{"formula": "Sc3Co8Zn", "sg": "R3m, rhombohedral", "xc": "DFT-r2SCAN", "magnetic moment [Bohr magnetons per atom]": 0.87}
{"formula": "BaFe3As3", "sg": "P21/m, monoclinic", "xc": "DFT-r2SCAN", "magnetic moment [Bohr magnetons per atom]": 1.10}
{"formula": "Na2Mg(SO4)2·4H2O", "sg": "P21/c", "xc": "r2SCAN+rVV10", "magnetic moment [Bohr magnetons per atom]": 0.00}
{"formula": "CrAm2SbO7", "sg": "Imma, orthorhombic", "xc": "r2SCAN+U", "magnetic moment [Bohr magnetons per atom]": 0.82}
{"formula": "V3CS2", "sg": "R-3m, rhombohedral", "xc": "DFT-PBEsol", "magnetic moment [Bohr magnetons per atom]": 0.00}
{"formula": "Sr2MgTeO6", "sg": "C2/m, monoclinic", "xc": "r2SCAN+rVV10", "magnetic moment [Bohr magnetons per atom]": 0.00}
{"formula": "VFeNi6", "sg": "P4/mmm, tetragonal", "xc": "DFT-r2SCAN", "magnetic moment [Bohr magnetons per atom]": 0.00}
{"formula": "Li2Y2Ge3", "sg": "Cmcm, orthorhombic", "xc": "DFT-r2SCAN", "magnetic moment [Bohr magnetons per atom]": 0.00}
{"formula": "PaU2O8", "sg": "Pmma", "xc": "DFT-r2SCAN", "magnetic moment [Bohr magnetons per atom]": 0.00}
{"formula": "L10 TiRh", "xc": "OFR2", "magnetic moment [Bohr magnetons per atom]": 0.00}
{"formula": "Co5NiAl2", "sg": "I4/mmm, tetragonal", "xc": "DFT-r2SCAN", "magnetic moment [Bohr magnetons per atom]": 0.94}
{"formula": "Mn2AgAl3", "sg": "P4/mmm, tetragonal", "xc": "DFT-HSE06", "magnetic moment [Bohr magnetons per atom]": 1.17}